Computed values

compound, space group, system, theory, remark, "ħω_p (DMFT, σ(ω) integrated from 0 to 0.5 eV) [eV]"
L10 CoPt, P4/mmm, -, "r2SCAN+DMFT at 600 K with a fixed double counting, paramagnetic, from the conductivity under 0.5 eV", -, 6.67
KFe2As2, I4/mmm, -, "r2SCAN+DMFT at 600 K with no U on the anions and a fixed double counting, paramagnetic, from the conductivity under 0.5 eV", "as a metal, which may be false", 2.40
Sr2CoNiGe2N, Cm, "double counting: fixed, bands: r2scan, kelvin: 600, wavelength: 5000", "r2SCAN+DMFT at 600 K with no U on the anions and a fixed double counting, paramagnetic, from the conductivity under 0.5 eV", -, 3.66